r2SCAN gives Pt5 Sc2 Zn1 (space group Pbam) an energy above the ground-state hull of 0.0 meV atom⁻¹, a cohesion energy of 5.87 eV atom⁻¹, a density of states at the Fermi level of 0.09 per eV per atom, a bare Sommerfeld coefficient of 1.60 mJ/(mol K²), a calculated density of 15.01 g/cm^3 and a ΔE_f with SOC of -1.099 eV atom⁻¹.